Simulation summary

formula	symmetry	method	phonon energy below which half of the resistivity at 77 K lies [meV]
YRh2	Fd-3m	r2SCAN	14
Zr₃Cu₄Si₂	#189	r2SCAN	17
ThCr2Si2-type BaRu2As2	I4/mmm	r2SCAN	11
Cr	Pm-3n	r2SCAN	26
NiRhAs	#129	r2SCAN	13
Zr₃P	#86	PBEsol	16
LaYZn₂Ge₂	#194	r2SCAN	15
scandium monotelluride	#194	PBEsol+SOC	11
Nb₅Ge₃B	#193	r2SCAN	18
Sc₃GeS₂	#71	r2SCAN	21
ordered Mg₀.₇₅Zn₀.₂₅Zr₃	#123	r2SCAN	13
Ta3AlC2	P63/mmc	r2SCAN	16
Rh₆Sn₅B₂	#189	r2SCAN	14
Rh₇Zn₅B₃	#51	PBEsol	15
beta-LiAg	#221	r2SCAN	6.6
Sc₃Ge₂	#127	r2SCAN	18